- RhCr2B2 [Immm]: DFT (r2SCAN) maximum sphere-projected spin moment 2.35 μB
- NpBi3Tl3S8 [R-3m]: r2SCAN+rVV10 maximum sphere-projected spin moment 2.95 μB
- In4MnCdS8 [P-4]: r2SCAN+rVV10 maximum sphere-projected spin moment 4.20 μB
- CuBiNa2F8 [P-1]: r2SCAN+U maximum sphere-projected spin moment 0.75 μB
- AlCuFrF6 [Imma]: DFT (r2SCAN) maximum sphere-projected spin moment 0.78 μB, average spin splitting in the highest 1 eV of occupied states 0.004 eV, avg. spin splitting (CBM to CBM + 1 eV) 0.006 eV, energy change from the most favourable altermagnetic order to the most favourable competing order -0.1 meV per magnetic atom
- HfPuO3 [Pnma]: r2SCAN+U maximum sphere-projected spin moment 5.05 μB, energy change from the most favourable altermagnetic order to the most favourable competing order -19 meV per magnetic atom
- Ce2LiCsS4 [Cmcm]: r2SCAN+rVV10 maximum sphere-projected spin moment 1.00 μB
- Bi2Sc6As [P-62m]: DFT (r2SCAN) maximum sphere-projected spin moment 0.33 μB